DFT results

LaMg2Bi2 (Cmcm) by r2SCAN+rVV10 → 5d orbital population per La atom (occupied states) 2.3, 4f orbital population per La atom (occupied states) 0.2, lanthanum 4f band centre (filled states only, Fermi level at zero) -1.59 eV, 6s orbital population per Bi atom (occupied states) 1.7, bismuth 6s band centre (filled states only, Fermi level at zero) -11.09 eV, 6p orbital population per Bi atom (occupied states) 3.7
BaAgNiF6 (#5) by r2SCAN+U → magnetization M 0.0 μ_B/atom
beta-copper(II) pyroarsenate by r2SCAN meta-GGA (remark: has imaginary modes) → most negative vibrational frequency of the lattice -90 cm^-1, high-frequency edge of the phonon DOS 1020 cm^-1, highest zone-centre LO frequency 1020 cm^-1
powellite (calcium molybdenum oxide) by optB86b-vdW → isotropic modulus of rigidity 38.8 GPa, polycrystalline Young's modulus E 101 GPa, isotropic Poisson's ratio 0.297, elastic tensor component C11 147 GPa, elastic tensor component C12 64.1 GPa, elastic tensor component C13 49.1 GPa [lab value: shear modulus 39.9 GPa (powellite, single crystal, 298 K, isotropic average), Young's modulus 103 GPa, Poisson's ratio 0.29, C11 144 GPa (single crystal, 293 K), C12 66 GPa (tetragonal 4/m, single crystal), C13 48.43 GPa (single crystal)]
C10H12La2O16 (P21/c) by r2SCAN+rVV10 → mean net atomic charge of La from Bader analysis 2.34 e, mean net atomic charge of H from Bader analysis 0.27 e, mean net atomic charge of C from Bader analysis 1.23 e, mean net atomic charge of O from Bader analysis -1.27 e
NaLiMnO3 (#12) by r2SCAN+U shifted to the HSE06 gap → long-wavelength index of refraction 2.15, electronic dielectric constant 4.63, refractive index at 589 nm 2.26, birefringence in the long-wavelength limit 0.185, Δn(589 nm) 0.228, V_d 14
(11-20) Sc4C2F surface (#166), 6.6 Å film by DFT (PBEsol) → surface energy 1.8 J m⁻²
Cu2CdGeTeS3 (#8), p-type transport by r2SCAN with spin–orbit coupling (remark: The undoped crystal's own electrons and holes change the coefficient by 10 μV/K or more up to 10¹⁸ per cm³ at 600 K and up to 10¹⁹ at 900 K, and the second set's often at heavier doping and lower temperature too. Those values, of which some even have their sign reversed, hang on the gap, and on giving electrons and holes the same relaxation time. r2SCAN usually makes a gap too narrow. HSE06 gives these bands a gap of 1.17 eV) → max. power factor/τ (T = 300 K) 16 ×10¹⁰ W/(m K² s), max. power factor/τ (T = 600 K) 43 ×10¹⁰ W/(m K² s), max. power factor/τ (T = 900 K) 65 ×10¹⁰ W/(m K² s)
Ac2Ni2I (P-6m2) by r2SCAN+rVV10 → first-neighbor distance r(Ni–Ni) 2.41 Å, closest Ac–Ni contact distance 3.08 Å, closest Ac–I contact distance 3.63 Å
Rb3Ga2As2 (#166) by vdW-DF-cx → density 3.42 g/cm^3, energy above the convex hull of competing phases 196 meV/atom, electronic density of states at the Fermi level N(E_F) 0.40 per eV per atom
BI3 (boron iodide) (#176) by vdW-DF-C09 → frequency of the lowest Γ-point optical mode (negative values denote imaginary frequencies) 30.81 cm^-1
Nb2W5Mo5 (#12) by r2SCAN meta-GGA → reflectance (λ = 450 nm) 57 %, reflectance (λ = 550 nm) 56 %, reflectance (λ = 633 nm) 59 %, reflectance (λ = 650 nm) 60 %
Ta4Zr (P-1) by DFT (PBEsol) → mean atomic volume 18 Å³ per atom
As2SO6 (P21212) by r2SCAN+rVV10 → 2p orbital population per O atom (occupied states) 4.9, band center ε_2p − E_VBM of occupied O states -3.39 eV
SrCaCdP2 (#36), at 600 K by r2SCAN+rVV10 → frequency ω at which the normalized cumulative κ_L reaches 50% 44 cm^-1, frequency ω at which the normalized cumulative κ_L reaches 90% 126 cm^-1
Sr2GaSiP (#11), at 600 K by r2SCAN+rVV10 → intragranular κ_lat along the a axis (grain size 100 nm) 0.79 W/m-K, b-axis lattice thermal conductivity of a single 100 nm grain 2.0 W/m-K, c-axis lattice thermal conductivity of a single 100 nm grain 0.77 W/m-K
Cd(HF)(AsF6)2 (#14), indium substitutional on cadmium (InCd), in the growth that favours it most by r2SCAN with HSE06 band edges → E_f(q = +1, E_F = E_VBM) -3.85 eV, E_f(q = 0, E_F = E_VBM) 1.67 eV, E_f(q = -1, E_F = E_VBM) 7.21 eV
Ca2TiO4 (I4/mmm) by rigid-ion Morse (force field) → mean atomic volume 12 Å³ per atom
PtZnF4 (#82) by DFT-LDA (remark: doubtful: it relaxed to a cell whose proportions differ from the given one's by over 8%) → formation energy -1.6 eV atom⁻¹
CaLa2PtAl3Ge2 (#38) by r2SCAN meta-GGA → shear modulus 40.0 GPa, E-modulus 102 GPa, Poisson ratio 0.27, density 6.21 g/cm^3, modulus of hydrostatic compression 73.2 GPa, universal anisotropy index A^U 2.7
cubic erbium(III) hydride by r2SCAN meta-GGA → 5d orbital population per Er atom (occupied states) 2.1, erbium 5d band centre (filled states only, Fermi level at zero) -5.99 eV, 1s orbital population per H atom (occupied states) 1.1, hydrogen 1s band centre (filled states only, Fermi level at zero) -6.18 eV
Sr3Mn2ScO9 (P-3m1) by r2SCAN+U → bulk modulus K 167 GPa
glassy Si-Sc-O-N (cation ratio Si:Sc = 71:29, N/(N+O) = 0.18) by a learned potential → density 2.790 g/cm^3, number density n 76.175 atoms/nm³, average cation coordination number 4.462
Ta3AsS3 (#176) by HSE06 hybrid DFT → computed band gap including spin-orbit coupling 0.00 eV
MgTl2S4 (#166) by rVV10 → elastic tensor component C44 9.14 GPa, VRH Poisson's ratio 0.333
AgInCr4S8 thiospinel by r2SCAN shifted to the HSE06 gap → long-wavelength index of refraction 2.89, electronic dielectric constant 8.36, refractive index at 589 nm 3.46, photon energy at which the direct absorption coefficient reaches 1 μm⁻¹ 2.04 eV, computed offset of the absorption onset above the band gap 0.75 eV, photon energy at which the direct absorption coefficient reaches 10 μm⁻¹ 2.34 eV
GeVSe3 (#2) by r2SCAN+rVV10 → electric field gradient (EFG) V_zz at germanium nuclei -7.67 ×10²¹ V/m², electric field gradient asymmetry η at the germanium nucleus 0.09, absolute value of the nuclear quadrupole coupling constant of germanium 36.3 MHz, highest NQR transition frequency for Ge 6.05 MHz, electric field gradient (EFG) V_zz at vanadium nuclei 5.58 ×10²¹ V/m², electric field gradient asymmetry η at the vanadium nucleus 0.26
La5Ag4Sn (P4/mmm), +1.12% shear strain between [110] and [001] by HSE06 hybrid DFT → computed band gap 0.0 eV
Ag3PoF7 (#8) by r2SCAN meta-GGA → electric field gradient (EFG) V_zz at polonium nuclei -6.09 ×10²¹ V/m², electric field gradient asymmetry η at the polonium nucleus 0.09
Hf4CN (#119) by DFT (PBEsol) → mean atomic volume 16 Å³ per atom
La3Mg2Cu4 (#12) by r2SCAN meta-GGA → shear modulus 15.8 GPa, E-modulus 42.9 GPa, Poisson ratio 0.36, density 5.83 g/cm^3, modulus of hydrostatic compression 47.2 GPa, universal anisotropy index A^U 1.4
CeThO4 (#164) by r2SCAN+rVV10 → mean atomic volume 14 Å³ per atom